First-principles data

According to HSE, AgZnGaS3 (space group Cm) (+2% biaxial strain in the (001) plane, other dimensions held) has a calculated band gap of 1.79 eV.